| Crystal | Symmetry | Functional | Result |
|---|---|---|---|
| Na2ZnPd2O6 | C2/m, monoclinic | DFT-r2SCAN | occupation n_3d per Zn atom 9.9; centroid of the occupied Zn 3d PDOS (E_VBM = 0) -4.18 eV; occupation n_4d per Pd atom 7.9; centroid of the occupied Pd 4d PDOS (E_VBM = 0) -3.65 eV; occupation n_2p per O atom 5.0; centroid of the occupied O 2p PDOS (E_VBM = 0) -2.89 eV |
| Ca2Au3Ga5 | Cmc21 | DFT-r2SCAN | occupation n_5d per Au atom 9.6; centroid of the occupied Au 5d PDOS (EF = 0) -5.25 eV; occupation n_4s per Ga atom 1.3; centroid of the occupied Ga 4s PDOS (EF = 0) -6.25 eV; occupation n_4p per Ga atom 2.4; centroid of the occupied Ga 4p PDOS (EF = 0) -3.19 eV |
| SrCuScTe2Se | Cmcm, orthorhombic | r2SCAN+rVV10 | occupation n_5p per Te atom 4.9; centroid of the occupied Te 5p PDOS (E_VBM = 0) -2.74 eV; occupation n_4p per Se atom 5.0; centroid of the occupied Se 4p PDOS (E_VBM = 0) -3.64 eV |
| Sc2RuRh | P4/mmm, tetragonal | DFT-r2SCAN | occupation n_3d per Sc atom 1.8; centroid of the occupied Sc 3d PDOS (EF = 0) -2.07 eV; occupation n_4d per Ru atom 7.6; centroid of the occupied Ru 4d PDOS (EF = 0) -1.79 eV; occupation n_4d per Rh atom 8.4; centroid of the occupied Rh 4d PDOS (EF = 0) -2.44 eV |
| SrLaAuSi3 | Fmmm, orthorhombic | DFT-r2SCAN | occupation n_5d per La atom 2.2; centroid of the occupied La 5d PDOS (EF = 0) -2.30 eV; occupation n_4f per La atom 0.1; centroid of the occupied La 4f PDOS (EF = 0) -2.30 eV; occupation n_5d per Au atom 9.5; centroid of the occupied Au 5d PDOS (EF = 0) -5.64 eV |
| TlTiVF6 | C2/c, monoclinic | r2SCAN+U | occupation n_3d per V atom 3.4; centroid of the occupied V 3d PDOS (E_VBM = 0) -0.72 eV; occupation n_2p per F atom 5.6; centroid of the occupied F 2p PDOS (E_VBM = 0) -6.28 eV |
| C7H4FeN3O2S2 | P-1, triclinic | r2SCAN+rVV10 | occupation n_3d per Fe atom 6.3; centroid of the occupied Fe 3d PDOS (E_VBM = 0) -2.03 eV; occupation n_2p per C atom 2.7; centroid of the occupied C 2p PDOS (E_VBM = 0) -4.94 eV; occupation n_2p per O atom 3.9; centroid of the occupied O 2p PDOS (E_VBM = 0) -6.06 eV |
| Rb3LaSb2O8 | P-3m1, trigonal | DFT-r2SCAN | occupation n_5s per Sb atom 0.7; centroid of the occupied Sb 5s PDOS (E_VBM = 0) -6.44 eV; occupation n_5p per Sb atom 1.2; centroid of the occupied Sb 5p PDOS (E_VBM = 0) -3.09 eV; occupation n_2p per O atom 5.0; centroid of the occupied O 2p PDOS (E_VBM = 0) -1.37 eV |